DFT-r2SCAN predicts that crystalline Re3Ta on amorphous Al2O3 with 4.5 O/nm² between them (remark: a learned potential made the glass; this method failed its lab check) has an effective work function of 4.863 eV.
DFT-r2SCAN gives the a-Al$_2$O$_3$–Mg interface (remark: a learned potential made the glass; this method failed a lab check: effective work function on HfO₂) an effective work function of 3.41 eV.
DFT-r2SCAN predicts that Mo3Zn on amorphous HfO2 (remark: a learned potential made the glass; this method failed a lab check: effective work function on HfO₂) has an effective work function of 3.927 eV.
DFT-r2SCAN predicts that the a-Al$_2$O$_3$–crystalline HfMoN$_2$ interface, interfacial oxygen 7 nm⁻² (remark: a learned potential made the glass; this method failed its lab check) has an effective work function of 5.661 eV.
DFT-r2SCAN gives Sn3Co on amorphous ZrO2 (remark: a learned potential made the glass; this method failed a lab check: effective work function on HfO₂) an effective work function of 4.220 eV.
DFT-r2SCAN gives largely disordered Hf3La on amorphous HfO2 with 4.5 O/nm² between them (remark: a learned potential made the glass; this method failed its lab check) an effective work function of 3.309 eV.
DFT-r2SCAN gives the a-SiO$_2$–Ba$_3$Sn interface (remark: a learned potential made the glass) an effective work function of 2.67 eV and a work function of the parted electrode of 2.28 eV.
DFT-r2SCAN gives the a-HfSiO$_4$–largely disordered Cu$_3$Sr interface, interfacial oxygen 7 nm⁻² (remark: a learned potential made the glass; this method failed its lab check) an effective work function of 3.735 eV.
DFT-r2SCAN predicts that Tl3La on amorphous HfO2 (remark: a learned potential made the glass; this method failed a lab check: effective work function on HfO₂) has an effective work function of 3.397 eV.
DFT-r2SCAN predicts that the a-Al$_2$O$_3$–crystalline Sc interface (remark: a learned potential made the glass; this method failed its lab check) has an effective work function of 3.301 eV.
DFT-r2SCAN gives the a-SiO$_2$–Sn$_3$Pt interface (remark: a learned potential made the glass) an effective work function of 4.267 eV, a work function of the parted electrode of 4.264 eV and a unrelaxed work of separation of 0.057 J/m².
DFT-r2SCAN predicts that the a-SiO$_2$–Rh$_3$Sn interface (remark: a learned potential made the glass) has an effective work function of 4.483 eV, a work function of the parted electrode of 4.521 eV and a unrelaxed work of separation of 0.227 J/m².